Simulation summary

MgBi2O4 (#12), absolute temperature 300 K by r2SCAN meta-GGA => lattice thermal conductivity κL of an individual 100 nm crystallite along the a axis 2.0 W/mK, b-axis lattice thermal conductivity of a single 100 nm grain 5.0 W/mK, single-grain lattice thermal conductivity κl (c axis, 100 nm grain) 2.2 W/mK
Mg2InPN4 (Pmn21), at 600 K by r2SCAN meta-GGA => lattice thermal conductivity κL of an individual 100 nm crystallite along the a axis 7.2 W/mK, b-axis lattice thermal conductivity of a single 100 nm grain 4.7 W/mK, single-grain lattice thermal conductivity κl (c axis, 100 nm grain) 6.3 W/mK
apatite-type Ba5P3O12Br, absolute temperature 300 K by r2SCAN meta-GGA => lattice thermal conductivity κL of an individual 100 nm crystallite along the a axis 0.84 W/mK, b-axis lattice thermal conductivity of a single 100 nm grain 0.84 W/mK, single-grain lattice thermal conductivity κl (c axis, 100 nm grain) 1.0 W/mK
Nb3O7F (#8), absolute temperature 300 K by r2SCAN meta-GGA => lattice thermal conductivity κL of an individual 100 nm crystallite along the a axis 5.0 W/mK, b-axis lattice thermal conductivity of a single 100 nm grain 5.3 W/mK, single-grain lattice thermal conductivity κl (c axis, 100 nm grain) 6.6 W/mK
Bi2TbO4Cl (#123), absolute temperature 300 K by r2SCAN meta-GGA => lattice thermal conductivity κL of an individual 100 nm crystallite along the a axis 7.0 W/mK, b-axis lattice thermal conductivity of a single 100 nm grain 7.0 W/mK, single-grain lattice thermal conductivity κl (c axis, 100 nm grain) 0.88 W/mK
Ba3CoC3N3 (#176), absolute temperature 300 K by r2SCAN meta-GGA => lattice thermal conductivity κL of an individual 100 nm crystallite along the a axis 1.2 W/mK, b-axis lattice thermal conductivity of a single 100 nm grain 1.2 W/mK
Gd3WO9B (#173), absolute temperature 600 K by r2SCAN meta-GGA => lattice thermal conductivity κL of an individual 100 nm crystallite along the a axis 1.4 W/mK, b-axis lattice thermal conductivity of a single 100 nm grain 1.4 W/mK, single-grain lattice thermal conductivity κl (c axis, 100 nm grain) 1.7 W/mK
Ba3Sb2 (#164), absolute temperature 600 K by r²SCAN+rVV10 => lattice thermal conductivity κL of an individual 100 nm crystallite along the a axis 0.53 W/mK, b-axis lattice thermal conductivity of a single 100 nm grain 0.53 W/mK, single-grain lattice thermal conductivity κl (c axis, 100 nm grain) 0.46 W/mK
MgInAlSe4 (I-4), at 300 K by r²SCAN+rVV10 => lattice thermal conductivity κL of an individual 100 nm crystallite along the a axis 2.5 W/mK, b-axis lattice thermal conductivity of a single 100 nm grain 2.5 W/mK, single-grain lattice thermal conductivity κl (c axis, 100 nm grain) 3.6 W/mK
SrCaTeSe (R3m), at 300 K by r²SCAN+rVV10 => lattice thermal conductivity κL of an individual 100 nm crystallite along the a axis 3.8 W/mK, b-axis lattice thermal conductivity of a single 100 nm grain 3.8 W/mK, single-grain lattice thermal conductivity κl (c axis, 100 nm grain) 4.0 W/mK
Ga2P3O9F3 (#176), absolute temperature 300 K by r2SCAN meta-GGA => lattice thermal conductivity κL of an individual 100 nm crystallite along the a axis 1.1 W/mK, b-axis lattice thermal conductivity of a single 100 nm grain 1.1 W/mK
beta-VO5P, absolute temperature 600 K by r2SCAN meta-GGA => lattice thermal conductivity κL of an individual 100 nm crystallite along the a axis 1.6 W/mK, b-axis lattice thermal conductivity of a single 100 nm grain 4.3 W/mK, single-grain lattice thermal conductivity κl (c axis, 100 nm grain) 1.8 W/mK
marcasite FeTe2 (#58), absolute temperature 300 K by r2SCAN meta-GGA => lattice thermal conductivity κL of an individual 100 nm crystallite along the a axis 10 W/mK, b-axis lattice thermal conductivity of a single 100 nm grain 9.3 W/mK, single-grain lattice thermal conductivity κl (c axis, 100 nm grain) 10 W/mK
Zr2La2O5S2 (#139), absolute temperature 300 K by r2SCAN meta-GGA => lattice thermal conductivity κL of an individual 100 nm crystallite along the a axis 6.0 W/mK, b-axis lattice thermal conductivity of a single 100 nm grain 6.0 W/mK, single-grain lattice thermal conductivity κl (c axis, 100 nm grain) 1.9 W/mK
NbTaO2N2 (#12), absolute temperature 300 K by r2SCAN meta-GGA => lattice thermal conductivity κL of an individual 100 nm crystallite along the a axis 3.7 W/mK, b-axis lattice thermal conductivity of a single 100 nm grain 8.3 W/mK, single-grain lattice thermal conductivity κl (c axis, 100 nm grain) 3.6 W/mK
Ba2YTaO6 (I4/m), at 300 K by r2SCAN meta-GGA => lattice thermal conductivity κL of an individual 100 nm crystallite along the a axis 1.9 W/mK, b-axis lattice thermal conductivity of a single 100 nm grain 1.9 W/mK, single-grain lattice thermal conductivity κl (c axis, 100 nm grain) 2.1 W/mK